DFT results

According to r²SCAN, LuTi2Se4 in C2/m has a computed energy band gap of 0.0 eV.